compound	symmetry	theory	r2SCAN electron mean free path at 300 K [nm]
K2Ag2Au	Immm	phonons alone in r²SCAN, at 300 K	17.6
Hf3B2C2	R-3m, no. 166	phonons alone in r²SCAN, at 300 K	17.9
Heusler YAu2In	Fm-3m	phonons alone in r²SCAN, at 300 K	5.9
BaC6	P63/mmc	phonons alone in r²SCAN, at 300 K	16.1
Ca2Ni9Ga8	R-3m, no. 166	phonons alone in r²SCAN, at 300 K	9.5
Lu4Cu3ZnSn4	P-43m, no. 215	phonons alone in r²SCAN, at 300 K	17.2